First-principles data

monoclinic Cr2InRbO8 (space group C2/m, monoclinic) by r2SCAN => electric field gradient Vzz at Rb -5.08 ×10²¹ V/m², EFG asymmetry parameter η at the Rb site 0.19, magnitude of e²qQ/h at the Rb site 16.4 MHz, highest nuclear quadrupole resonance frequency of rubidium 8.25 MHz, electric field gradient Vzz at In 1.15 ×10²¹ V/m², EFG asymmetry parameter η at the In site 0.79